Calculated properties

AgCuSc2Se4 (I-42m) was studied in r2SCAN meta-GGA, where its unit cell volume (16 atoms) equals 412.3 Å³ and its volume per atom equals 25.77 Å³.